Compound & Symmetry & Method & Result \\
\hline
Ti2CN & R-3m & PBEsol & cell volume V (hexagonal axes, 12 atoms) 115.0 Å³ \\
GeHfO4 & P312 & PBEsol & conventional cell volume (12 atoms) 301.1 Å³ \\